Simulation summary

rhombohedral BePtSe₃ (R3m, #160) / r2SCAN+rVV10 / cell volume (hexagonal axes) 1170 Å³ / number of formula units Z 12
BiSbF (P21/m) / r2SCAN+rVV10 / cell volume (Z = 4) 310.7 Å³
cubic Y₂ZnCu (Fm3̄m, #225) / PET-MAD-S 1.6 (machine-learned potential) / cell volume 346.5 Å³ / number of atoms in the cell 16
tetragonal Tl₃Cl₅ (P4̄2m, #111) / r2SCAN+rVV10 / cell volume 295.8 Å³ / number of formula units Z 1
trigonal B₃N₂P (P3m1, #156) / PET-OMat-S (machine-learned potential) / cell volume (12 atoms) 92.41 Å³
PtMn (Pm-3m) / MACE-MPA-0 (machine-learned potential) (remark: not the ground state) / cell volume 30.23 Å³ / number of atoms in the cell 2
Ni2AgSn (Fm-3m) / DFT (PBE) / cell volume (16 atoms) 237.6 Å³ / volume per atom 14.85 Å³
monoclinic PdGeS₂Se (C2/m, #12) / vdW-DF-cx / cell volume 436.9 Å³ / number of formula units Z 4
orthorhombic Hf₂Ga₂Al (Fdd2, #43) / r2SCAN meta-GGA / cell volume 698.8 Å³ / number of formula units Z 8
orthorhombic CoMnGaO₄ (Imma, #74) / r2SCAN+U+rVV10 / cell volume (Z = 4) 295.1 Å³
monoclinic Sc₃Mg₁₂Si (P2₁/m, #11) / r2SCAN meta-GGA / cell volume (32 atoms) 725.8 Å³
rhombohedral Pb₃MgS₄ (R3̄m, #166) / r2SCAN meta-GGA / cell volume (hexagonal axes, 24 atoms) 584.6 Å³